DFT results

According to r²SCAN, the inner-shell 1s electrons of O atoms in MgZnO$_{2}$ (magnesium zinc oxide) (Pna2$_{1}$, #33) (reference: IrO2, in space group 136) has a binding energy from the valence band top of 528.37 eV, a binding energy shift of -1.63 eV, an initial state part of the shift of -3.59 eV and a screening part of the shift of 1.96 eV.

At the HSE level, the inner-shell 3d5/2 electrons of In atoms in CuInTe$_{2}$ (copper indium telluride) (I-42d, #122) shows a binding energy from the valence band top of 441.95 eV.

At the r²SCAN level, the inner-shell 2p electrons of Mg atoms in MgCdTe$_{2}$ (magnesium cadmium telluride) (R3m, #160) (reference: magnesium, in space group 194) shows a binding energy from the valence band top of 49.85 eV, a binding energy shift of 0.35 eV, an initial state part of the shift of -0.64 eV and a screening part of the shift of 0.99 eV.

At the r²SCAN level, the P 2p core level of AgCu2PS4 (Pmn21) (reference: CoP, in space group 62) shows a binding energy from the valence band top of 131.58 eV, a binding energy shift of 2.08 eV, an initial state part of the shift of 1.45 eV and a screening part of the shift of 0.63 eV.

According to r²SCAN, the inner-shell 3d electrons of Ge atoms in Sn$_{7}$GeO$_{16}$ (Immm, #71) (reference: germanium, in space group 227) has a binding energy from the valence band top of 29.42 eV, a binding energy shift of 0.06 eV, an initial state part of the shift of -0.85 eV and a screening part of the shift of 0.91 eV.

At the r²SCAN level, the inner-shell 3d electrons of Zr atoms in Hf$_{3}$ZrO$_{8}$ (hafnium zirconium oxide) (P1, #1) (reference: zirconium, in space group 194) shows a binding energy from the valence band top of 179.76 eV, a binding energy shift of 0.96 eV, an initial state part of the shift of -1.16 eV and a screening part of the shift of 2.12 eV.

At the HSE level, the inner-shell 1s electrons of N atoms in Al$_{3}$BN$_{4}$ (Cm, #8) shows a binding energy from the valence band top of 394.26 eV.

At the r²SCAN level, the Nb 3d core level of Ba6Nb5S17 (P1) (reference: niobium, in space group 229) shows a binding energy from the valence band top of 204.48 eV and an initial state part of the shift of 2.28 eV.

According to HSE, the inner-shell 3d5/2 electrons of Te atoms in In$_{2}$Te$_{5}$(I) (Cc, #9) has a binding energy from the valence band top of 569.16 eV.